Q: What does r2SCAN+rVV10 give for Hf2RhNiCu2Al2 in P-4m2?
A: The unit cell volume (8 atoms) is 116.3 Å³ and the volume per atom is 14.54 Å³.

Q: What does r2SCAN meta-GGA give for AgNi₃ in No. 221?
A: The volume of the unit cell is 48.53 Å³ and the number of formula units Z is 1.

Q: What does DFT-LDA give for B20 manganese monosilicide?
A: The conventional cell volume is 87.21 Å³ and the number of atoms in the cell is 8.

Q: What does SevenNet-l3i5 (machine-learned potential) give for silica (SiO₂) in No. 62?
A: The unit cell volume (Z = 4) is 105.1 Å³.

Q: What does DFT (PBEsol) give for KCsSe in No. 166?
A: The cell volume V (hexagonal axes) is 758.4 Å³ and the number of atoms in the cell is 18.

Task: estimate the r2SCAN meta-GGA result for Ir₂RuW in No. 63.
Answer: volume of the unit cell 228.3 Å³ and number of formula units Z 4

Task: estimate the MACE-MPA-0+D3(BJ) (machine-learned potential) result for MnNaRb₂H₆ in No. 164.
Answer: cell volume V 162.9 Å³ and number of formula units Z 1

Q: What does PET-MAD-S 1.6 (machine-learned potential) give for SrBa₂As₂ in No. 164?
A: The volume of the conventional unit cell (Z = 1) is 183.3 Å³ and the volume per atom is 36.67 Å³.